DFT results

Formula, Space group, Theory, Result
MnNi3Al4, P4/mmm, DFT (r2SCAN), absorptive part of the interband relative permittivity at 0.5 eV 99; absorptive part of the interband relative permittivity at 0.75 eV 32; absorptive part of the interband relative permittivity at 1 eV 21; absorptive part of the interband relative permittivity at 1.25 eV 15; absorptive part of the interband relative permittivity at 1.5 eV 12; absorptive part of the interband relative permittivity at 2 eV 9.4
Zr6RuAs2, P-62m, DFT (r2SCAN), absorptive part of the interband relative permittivity at 0.5 eV 59; absorptive part of the interband relative permittivity at 0.75 eV 51; absorptive part of the interband relative permittivity at 1 eV 36; absorptive part of the interband relative permittivity at 1.25 eV 34; absorptive part of the interband relative permittivity at 1.5 eV 32; absorptive part of the interband relative permittivity at 2 eV 21
Ti3TaAl2, P-3m1, DFT (r2SCAN), absorptive part of the interband relative permittivity at 3 eV 18; absorptive part of the interband relative permittivity at 5 eV 7.2
SrPdAuGa2, P4/nmm, DFT (r2SCAN), absorptive part of the interband relative permittivity at 3 eV 6.5; absorptive part of the interband relative permittivity at 5 eV 6.5